DFT results

triclinic Rb2PbGeCl6 in P1, no. 1
functional: r2SCAN+rVV10
E_hull: 50 meV/atom
cohesive energy Ec: 3.31 eV/atom
theoretical density: 3.60 g/cm3
DFT+SOC formation energy: -1.611 eV/atom

monoclinic PbSiSe3 in C2/m, no. 12
functional: r2SCAN+rVV10
E_hull: 28 meV/atom
cohesive energy Ec: 3.76 eV/atom
theoretical density: 5.68 g/cm3
DFT+SOC formation energy: -0.512 eV/atom

orthorhombic Ag2MgCr2O8 in Amm2, no. 38
functional: r²SCAN
E_hull: 91 meV/atom
cohesive energy Ec: 4.45 eV/atom
theoretical density: 4.37 g/cm3

C13H8ClNO4 in Cc
functional: r2SCAN+rVV10
E_hull: 400 meV/atom
cohesive energy Ec: 5.20 eV/atom
theoretical density: 1.57 g/cm3